Calculated properties

MgSe2O5 in Pbcn was studied in DFT-r2SCAN, where its total magnetic moment equals 0.00 μB per formula unit.
Cr2GaC in C2/m was studied in PBEsol+SOC (remark: another spin order may be lower), where its total spin moment equals 1.90 μB/formula unit.
Within r²SCAN+rVV10, P2O3S2 in C2 is found to have a total magnetic moment of 0.00 μB per formula unit.
Within r²SCAN+U, BaBiMnFeO5 in P4/nmm is found to have a magnetic moment of 0.00 μB per formula unit.
PdCo2Pt3Ni2 in P4mm was studied in DFT-PBEsol (remark: another spin order may be lower), where its magnetic moment equals 6.54 μB/formula unit.
Within DFT-HSE06, Bi16HfO19(SO3)7 in P1 is found to have a total magnetic moment of 0.00 μB per formula unit.
Within DFT-r2SCAN, CaTaB4 in Pbam is found to have a total spin moment of 0.00 μB/formula unit.
Within MVS, FePt in Pmma is found to have a net moment of 0.00 μB/formula unit.
Within DFT-r2SCAN, dilithium peroxide in Cmce is found to have a magnetic moment of 0.00 μB/formula unit.
LiYMnO4 in Pnma was studied in DFT-r2SCAN (remark: another spin order may be lower), where its total spin moment per formula unit equals 3.00 μB.
Na2PtS2 in C2/m was studied in r²SCAN+rVV10, where its magnetic moment equals 0.00 μB per formula unit.
Ti4FeRh5 in P4/mmm was studied in DFT-r2SCAN, where its magnetic moment per formula unit equals 3.43 μB.
Cu2CdSiSe4 in P-42m was studied in r²SCAN+rVV10, where its magnetic moment equals 0.00 μB per formula unit.
NaYSn in P6_3/mmc was studied in optB86b-vdW, where its net magnetic moment equals 0.00 μB per formula unit.
Within r²SCAN+rVV10, Th3PaC4 in P4/mmm is found to have a total magnetic moment per formula unit of 0.00 μB.
Within DFT-r2SCAN, orthorhombic nickel monogermanide in Pnma is found to have a magnetic moment per formula unit of 0.00 μB.
InAl7N8 in Cm was studied in DFT-r2SCAN, where its total magnetization equals 0.00 μB per formula unit.
Mn3B in Pnma was studied in DFT-PBEsol (remark: other calculations of this phase find no net moment), where its total magnetization equals 1.53 μB per formula unit.
Sm3B4N in R-3m was studied in DFT-PBE (remark: 4f moments left out), where its net magnetic moment equals 0.00 μB per formula unit.
Cd7Sb2 in R-3m was studied in r²SCAN+rVV10, where its total magnetic moment equals 0.00 μB per formula unit.
Zn2AlVN4 in Pc was studied in DFT-r2SCAN, where its net moment per formula unit equals 0.00 μB.
Na2Nb2Sb2O in I4/mmm was studied in DFT-r2SCAN (remark: the magnetic order is undecided), where its total spin moment per formula unit equals 0.00 μB.
CaSi5P5F2 in P-3m1 was studied in r²SCAN+rVV10, where its total magnetic moment equals 0.00 μB per formula unit.
Within r²SCAN+rVV10, CuMg2AlSe4 in Pmn2_1 is found to have a net moment of 0.00 μB/formula unit.